1. monoclinic ordered In$_{0.5}$GaAl$_{0.5}$O$_{3}$ [P2$_{1}$/m]: r2SCAN, harmonic r2SCAN first phonon gap ω$_{top}$/ω$_{bottom}$ (no gap = 1) 1, DFT-r2SCAN zero point energy 74.2 meV atom⁻¹, S$_{vib}$(298 K, r2SCAN) 84.5 J/(mol K)
2. orthorhombic Sr$_{2}$VS$_{4}$ [Pnn2]: r2SCAN+rVV10 S$_{vib}$ at 50 K 30.1 J/(mol K), S$_{vib}$ at 100 K 84.0 J/(mol K), S$_{vib}$ at 200 K 170.8 J/(mol K), S$_{vib}$ at 298 K 231.7 J/(mol K), S$_{vib}$ at 600 K 347.2 J/(mol K), S$_{vib}$ at 1000 K 435.4 J/(mol K)
3. cubic HfCoRhZn [F$\bar{4}$3m]: r2SCAN distance to the convex hull 40 meV atom⁻¹, cohesive energy (E$_{coh}$) 5.03 eV per atom, total DOS at the Fermi energy 0.28 per eV per atom, Sommerfeld parameter γ from the bare DOS at E$_{F}$ 2.64 mJ/(mol K²), mass density 11.7 g/cm^3, DFT+SOC formation energy -0.539 eV per atom
4. tetragonal ZrRu$_{2}$SiGe [I4mm]: PBEsol+DMFT Sommerfeld coefficient 4.390 mJ/(mol K²)
5. monoclinic HfZrO [P2$_{1}$/c]: r2SCAN distance to the convex hull 23 meV atom⁻¹, cohesive energy (E$_{coh}$) 6.90 eV per atom, total DOS at the Fermi energy 0.28 per eV per atom, Sommerfeld parameter γ from the bare DOS at E$_{F}$ 1.95 mJ/(mol K²), mass density 10.16 g/cm^3, DFT+SOC formation energy -1.934 eV per atom
6. orthorhombic MgPd$_{6}$Ag$_{5}$ [Cmmm]: r2SCAN distance to the convex hull 19 meV atom⁻¹, cohesive energy (E$_{coh}$) 3.58 eV per atom, total DOS at the Fermi energy 0.37 per eV per atom, Sommerfeld parameter γ from the bare DOS at E$_{F}$ 10.6 mJ/(mol K²), mass density 10.44 g/cm^3
7. MgRhAgIn [F-43m]: r2SCAN distance to the convex hull 53 meV atom⁻¹, cohesive energy (E$_{coh}$) 3.45 eV per atom, total DOS at the Fermi energy 0.42 per eV per atom, Sommerfeld parameter γ from the bare DOS at E$_{F}$ 3.96 mJ/(mol K²), mass density 8.56 g/cm^3
8. hexagonal SrPt$_{2}$Au$_{3}$ [P6/mmm]: r2SCAN distance to the convex hull 65 meV atom⁻¹, cohesive energy (E$_{coh}$) 4.38 eV per atom, total DOS at the Fermi energy 0.37 per eV per atom, Sommerfeld parameter γ from the bare DOS at E$_{F}$ 5.22 mJ/(mol K²), mass density 14.62 g/cm^3, DFT+SOC formation energy -0.470 eV per atom
9. Pd4Cu2Ag [R-3m]: r2SCAN distance to the convex hull 39 meV atom⁻¹, cohesive energy (E$_{coh}$) 3.92 eV per atom, total DOS at the Fermi energy 0.73 per eV per atom, Sommerfeld parameter γ from the bare DOS at E$_{F}$ 11.97 mJ/(mol K²), mass density 10.9 g/cm^3
10. triclinic WRh [P$\bar{1}$]: PBEsol+DMFT Sommerfeld coefficient 3.508 mJ/(mol K²)
11. tetragonal ZrNbCN [P4/mmm]: PBEsol+DMFT Sommerfeld coefficient 3.888 mJ/(mol K²)
12. tetragonal HfTaMn$_{2}$ [P4/mmm], (110) slab, 6.5 Å thick layer: PBEsol+DMFT Sommerfeld coefficient 32.772 mJ/(mol K²)
13. tetragonal Ba$_{3}$Sc$_{2}$O$_{5}$S [P4/mmm]: r2SCAN S$_{vib}$ at 50 K 31 J/(mol K), S$_{vib}$ at 100 K 95 J/(mol K), S$_{vib}$ at 200 K 210 J/(mol K), S$_{vib}$ at 298 K 298 J/(mol K), S$_{vib}$ at 600 K 473 J/(mol K), S$_{vib}$ at 1000 K 609 J/(mol K)
14. orthorhombic Co$_{5}$CuAl$_{6}$ [Cmmm]: r2SCAN distance to the convex hull 17 meV atom⁻¹, cohesive energy (E$_{coh}$) 4.57 eV per atom, total DOS at the Fermi energy 0.30 per eV per atom, Sommerfeld parameter γ from the bare DOS at E$_{F}$ 8.4 mJ/(mol K²), mass density 6.14 g/cm^3
15. tetragonal Sc$_{2}$NiPd [P4/mmm]: r2SCAN distance to the convex hull 20 meV atom⁻¹, cohesive energy (E$_{coh}$) 4.87 eV per atom, total DOS at the Fermi energy 0.63 per eV per atom, Sommerfeld parameter γ from the bare DOS at E$_{F}$ 5.92 mJ/(mol K²), mass density 6.30 g/cm^3
16. orthorhombic YPtAu [Cmcm]: r2SCAN distance to the convex hull 33 meV atom⁻¹, cohesive energy (E$_{coh}$) 5.44 eV per atom, total DOS at the Fermi energy 0.49 per eV per atom, Sommerfeld parameter γ from the bare DOS at E$_{F}$ 3.48 mJ/(mol K²), mass density 12.84 g/cm^3, DFT+SOC formation energy -1.010 eV per atom